Calculated properties

[PBEsol] KBiTe2 [R-3m, no. 166]: unit cell volume (hexagonal axes, 12 atoms) = 432.7 Å³
[MACE-MPA-0 (machine-learned potential)] TiAl2 [P-3m1, no. 164]: unit cell volume (3 atoms) = 48.72 Å³
[r²SCAN] ScLiS2 [P3m1]: unit cell volume = 78.21 Å³, number of formula units Z = 1
[r²SCAN+rVV10] In5P3S3 [Cm]: unit cell volume (22 atoms) = 571.3 Å³